r²SCAN+U run on MgUF5 (C2/c) finished: Bader partial charge averaged over Mg sites = 1.80 e, Bader partial charge averaged over U sites = 2.40 e, Bader partial charge averaged over F sites = -0.84 e
r2SCAN run on Cu2AlS3 (Cc) finished: CIELAB lightness L* = 38, CIELAB a* (+ red, − green) = -4, yellowness (b*) = -6, C*_ab = 7
r2SCAN run on LaV2Ag (Pmma, no. 51) finished: average volume per atom = 21.3 Å^3/atom
r²SCAN+rVV10 run on MnSbSe4 (P2/m, no. 10), absolute temperature 300 K finished: median heat-carrier MFP = 35 nm, median group speed of heat-conducting phonon modes = 2.1 km/s, median phonon scattering time for heat-carrying modes = 13 ps
PBEsol run on Mn3Cu3Se8 (R-3m, no. 166), 120° spin structure finished: magnetic moment per atom = 0.00 μ_B/atom
HSEsol run on ScTiP (101) surface (P4/nmm, no. 129), 13.1 Å thick film finished: theoretical bandgap = 0.00 eV
r2SCAN run on amorphous Hf95Zr5 oxide (remark: a learned potential made the glass) finished: ε_s = 19.274
r²SCAN+rVV10 with HSE06 band edges run on BaO2H2(10-1) (P2_1/c) contacted by Ag(111) (Fm-3m), lattice match 2 (remark: this method failed a lab check: a barrier's change between two metals on one substrate) finished: n-type Schottky barrier = 3.29 eV, p-type Schottky barrier = 3.19 eV
r2SCAN run on Fe3Ga (I4/mmm, no. 139) finished: reflectance at a wavelength of 450 nm = 51 %, reflectance at a wavelength of 550 nm = 52 %, reflectance at a wavelength of 633 nm = 55 %, reflectance at a wavelength of 650 nm = 55 %
r²SCAN+U+rVV10 run on Mn(H2PO4)2·2H2O (P2_1/c, no. 14) (remark: without LO-TO splitting) finished: highest-frequency Γ mode without LO–TO splitting = 3387 cm-1
r2SCAN run on ZnB3O4(OH)3 (P21/c) finished: bulk/shear modulus ratio = 1.87, speed of longitudinal sound waves = 6.19 km/s, transverse sound velocity = 3.46 km/s, mean acoustic wave velocity = 3.85 km/s, θ_Debye = 556 K, κ_L,min = 1.7 W m⁻¹ K⁻¹
r2SCAN run on La2CoPtN (P4/mmm, no. 123) finished: bare Drude plasma energy = 3.47 eV, lowest plasmon energy = 10.60 eV, solar energy absorption of an opaque layer = 48 %, visible light transmittance of a 10 nm film = 32 %, mean imaginary part of the interband dielectric function from 800 to 2500 nm = 28
r2SCAN run on CaMg2(PO4)2 (P-3, no. 147), absolute temperature 300 K finished: percentage ratio of third-order to harmonic forces under classical thermal sampling = 14
r²SCAN+rVV10 run on ordered Cs1.5Li0.5US3 (C2/m, no. 12) finished: electric field gradient V_zz at Li = 0.04 ×10²¹ V/m²
r²SCAN+rVV10 shifted to the HSE06 gap run on Cs3Ag2ScCl8 (P-3m1) finished: refractive index in the long-wavelength limit = 1.73, electronic dielectric constant = 2.99, refractive index n (λ = 589 nm) = 1.76, static electronic birefringence = 0.052, birefringence at 589 nm = 0.057, Abbe number = 32
HSE06+SOC run on YCuPb (P6_3mc, no. 186) finished: undoped electrical conductivity over relaxation time along the a axis at 300 K = 96 ×10¹⁸ per Ω m s, undoped electrical conductivity over relaxation time along the a axis at 600 K = 95 ×10¹⁸ per Ω m s, undoped electrical conductivity over relaxation time along the a axis at 900 K = 95 ×10¹⁸ per Ω m s, σ_c/τ (undoped, 300 K) = 36 ×10¹⁸ per Ω m s, σ_c/τ (undoped, 600 K) = 37 ×10¹⁸ per Ω m s, σ_c/τ (undoped, 900 K) = 39 ×10¹⁸ per Ω m s
HSE06 run on monoclinic rubidium tantalate, vanadium atom occupying a Ta lattice site, lattice site 4i, frac. coords [0.26, 0, 0.7] finished: ε(-2/-1) − E_v = 4.44 eV, E_c − ε(-2/-1) = 0.69 eV
r²SCAN+rVV10 run on HgGa4As4S (R3m), (11-23) surface finished: surface energy γ = 0.82 J/m²
r2SCAN run on YbAm2NbO6 (P21/c) finished: magnetic moment per atom = 0.00 μ_B/atom
r2SCAN run on MoCrNiIr (Pmmm, no. 47) finished: heat of formation = -0.09 eV/atom
r²SCAN+rVV10 run on SrI2 (strontium iodide) (Pbca, no. 61) finished: first-neighbor distance r(Sr–I) = 3.27 Å
MS-PBEl run on ZrMoSi2 (P21/m) finished: average volume per atom = 15.9 Å^3/atom
r²SCAN+rVV10 run on C8H12N2NiO4S (Pmc2_1, no. 26) finished: electron effective mass m_n* (density of states) = 9.4 m_e, 300 K effective density of conduction-band states N_C = 7.3e+20 per cm³, spacing of the two lowest conduction bands in the spin channel of the CBM = 0.00 eV, spin splitting between the conduction band edges = 0.83 eV, effective hole mass = 4.7 m_e, m_dh* = 6.6 m_e
r²SCAN with HSE06 band edges run on BaSiN2 (Cmce, no. 64), v_Si defect finished: ε(-4/-3) − E_v = 2.25 eV, E_c − ε(-4/-3) = 1.87 eV